Q: What does DFT-PBEsol give for SrMgSb [I4/mmm]?
A: The conventional cell volume is 346.1 Å³, the number of formula units Z is 4 and the volume per atom is 28.84 Å³.

Task: estimate the DFT-PBE result for orthorhombic Cu2Gd [Imma].
Answer: unit cell volume 221.4 Å³ and number of formula units Z 4

Task: estimate the MACE-MPA-0 (machine-learned potential) result for tetragonal Mn2La3N3P2 [I4/mmm].
Answer: volume of the conventional unit cell 309.1 Å³ and number of formula units Z 2

Q: What does DFT-PBE give for orthorhombic Al2CuAg2 [Immm]?
A: The unit-cell volume is 159.0 Å³, the number of formula units Z is 2 and the volume per atom is 15.90 Å³.

Q: What does DFT-HSE06 give for cubic VMgO2 [Fd-3m]?
A: The unit cell volume (64 atoms) is 614.4 Å³.

Q: What does r²SCAN+rVV10 give for orthorhombic Sn2NiLa [Cmcm]?
A: The volume of the unit cell is 371.7 Å³ and the number of atoms in the cell is 16.

Task: estimate the DFT-r2SCAN result for cubic Al6Ca4O12S [I-43m].
Answer: volume of the unit cell 733.2 Å³, number of formula units Z 2 and volume per atom 15.94 Å³

Task: estimate the r²SCAN-L result for orthorhombic Tl3KI4 [Cmmm].
Answer: unit cell volume 706.6 Å³ and number of formula units Z 2

Q: What does DFT-PBEsol give for tetragonal W2SiN [P4/mmm]?
A: The unit cell volume is 51.07 Å³ and the number of atoms in the cell is 4.

Q: What does DFT-HSE06 give for MgZnCdSe2Te [Cm]?
A: The volume of the conventional unit cell is 677.6 Å³ and the number of atoms in the cell is 24.

Task: estimate the DFT-r2SCAN result for monoclinic Zr2HfN3 [P2_1/m].
Answer: unit cell volume 142.9 Å³ and number of formula units Z 2

Q: What does r²SCAN+U give for monoclinic VAcO4 [P2_1/c]?
A: The volume of the conventional unit cell is 358.6 Å³ and the number of formula units Z is 4.

Q: What does DFT-PBEsol give for tetragonal ThNi2LaN4 [I-42m]?
A: The unit-cell volume (Z = 2) is 201.8 Å³.

Task: estimate the r²SCAN+rVV10 result for hexagonal In2S3 [P6_3mc].
Answer: unit cell volume (Z = 2) 225.0 Å³ and volume per atom 22.50 Å³

Task: estimate the r²SCAN+rVV10 result for monoclinic InBiTe [C2/m].
Answer: volume of the conventional unit cell (12 atoms) 424.6 Å³

Q: What does DFT-r2SCAN give for Bi4O4TeSe [Cmmm]?
A: The unit-cell volume (20 atoms) is 390.7 Å³.